DFT results

With r²SCAN, we obtain for the P–vacancy pair in c-Si (remark: the host may rearrange around v_Si(-2)) a pairing energy (> 0 is attractive) for P(Si)[+1] + V(Si)[-2] → (P(Si)–V(Si))[-1] of 1.45 eV.

With HSE, we obtain for a defect pair of Ge replacing Al and Zr replacing Al in sapphire (Al2O3) a pairing energy (> 0 is attractive) for Ge(Al)[+1] + Zr(Al)[+1] → (Ge(Al)–Zr(Al))[+2] of -0.36 eV, a pairing energy (> 0 is attractive) for Ge(Al)[-1] + Zr(Al)[+1] → (Ge(Al)–Zr(Al))[0] of 1.50 eV, a pairing energy (> 0 is attractive) for Ge(Al)[-1] + Zr(Al)[0] → (Ge(Al)–Zr(Al))[-1] of 0.93 eV and a pairing energy (> 0 is attractive) for Ge(Al)[-1] + Zr(Al)[-1] → (Ge(Al)–Zr(Al))[-2] of 1.38 eV.

Calculations on a defect pair of Mg replacing Sc and the Sc vacancy in cubic Sc2O3 (space group Ia-3, no. 206) with HSE (remark: Mg_Sc–v_Sc(-4) may not be converged) yield a pairing energy (> 0 is attractive) for Mg(Sc)[-1] + V(Sc)[-3] → (Mg(Sc)–V(Sc))[-4] of -0.84 eV.

With PBE0, we obtain for a defect pair of Al replacing Si and P replacing Si in zircon-type HfSiO4 a pairing energy (> 0 is attractive) for Al(Si)[0] + P(Si)[+1] → (Al(Si)–P(Si))[+1] of 0.06 eV and a pairing energy (> 0 is attractive) for Al(Si)[-1] + P(Si)[+1] → (Al(Si)–P(Si))[0] of 0.29 eV.